DFT results

Crystal  Space group  Functional  Result
CsGeF<sub>3</sub>  P2<sub>1</sub>/m  r2SCAN  volume of the unit cell 227.8 Å³; number of formula units Z 2
Sc<sub>2</sub>BSe  P6<sub>3</sub>/mmc  PBEsol  conventional cell volume (8 atoms) 136.3 Å³
Li2HfF6  P-31m  r2SCAN+SOC  volume of the unit cell (Z = 1) 97.69 Å³
Cd5Se3Te2  R3m  MACE-MPA-0 (machine-learned potential)  conventional cell volume (hexagonal axes) 983.8 Å³; number of formula units Z 3